Computed values

| Crystal | Symmetry | Theory | Result |
|---|---|---|---|
| TaWC | P3m1 | PBEsol | average volume per atom 12.9 Å³ per atom |
| cesium hafnium iodide | Fm$\bar{3}$m | r²SCAN | incompressibility 10 GPa |